DFT results

At the DFT (r2SCAN) level, Y3ONTe2 in Pnma, No. 62 shows a hole effective mass along the b axis of 0.16 m0, a hole effective mass along a of 5.4 m0 and an effective mass of holes in the c direction of 6.7 m0.
At the DFT (r2SCAN) level, SrIr2P2 in P3221, No. 154 shows a maximum longitudinal piezoelectric stress coefficient of 0.99 C/m², a maximum longitudinal piezoelectric strain coefficient of 13.0 pC/N, a max. piezo charge constant d (shear mode) of 27.1 pC/N, a hydrostatic piezoelectric strain coefficient (magnitude) of 0.0 pC/N, a largest longitudinal piezoelectric voltage constant of 32.6 mV m/N and a (k_t²)_max of 1.3 %.